r2SCAN gives InAl5 (P4/mmm, tetragonal) a unit cell volume of 105.6 Å³ and a number of formula units Z of 1.
r2SCAN gives orthorhombic dipotassium sulfate a unit-cell volume (Z = 4) of 429.8 Å³ and a volume per atom of 15.35 Å³.